crystal  symmetry  theory  result
RbTl₂BrF₂  P2₁/m, #11  r2SCAN+rVV10 shifted to the HSE06 gap  refractive index n for 589 nm light polarised at 16° to the c axis 1.99; refractive index n along [010] at λ = 589 nm 2.02; principal refractive index at 589 nm (32° from a) 2.10
Rb₂Ce(BO₃)₂  R3̄m, #166  r2SCAN shifted to the HSE06 gap  n⊥c (λ = 589 nm) 1.88; refractive index for 589 nm light polarised parallel to the c-axis 1.74
Hf₃Ni₄Bi₄  I4̄2m, #121  r2SCAN shifted to the HSE06 gap  n⊥c (λ = 589 nm) 5.51; refractive index for 589 nm light polarised parallel to the c-axis 5.03
LiPm₂OsO₆  P2₁/c, #14  r2SCAN shifted to the HSE06 gap  refractive index n for 589 nm light polarised at 5° to the c axis 2.25; principal refractive index at 589 nm (36° from a) 2.30; n (λ = 589 nm, E at 16° to b) 2.40